Computed values

According to PET-MAD, harmonic, on a structure that the potential relaxed and DFT didn't, AuIrO4 (space group R-3m) has an edge ratio ν_high/ν_low of the lowest-lying vibrational band gap predicted by an ML potential (1 for a gapless spectrum) of 1.1, a zero-point vibrational energy (ZPVE) from a machine-learning interatomic potential of 66.8 meV atom⁻¹ and a vibrational entropy at 298 K by a learned potential of 121.8 J/(mol K).
At the PET-MAD, harmonic, on a structure that the potential relaxed and DFT didn't level, Sc2MoN4 (space group Pnma) shows an edge ratio ν_high/ν_low of the lowest-lying vibrational band gap predicted by an ML potential (1 for a gapless spectrum) of 1.2, a zero-point vibrational energy (ZPVE) from a machine-learning interatomic potential of 75.3 meV atom⁻¹ and a vibrational entropy at 298 K by a learned potential of 116.2 J/(mol K).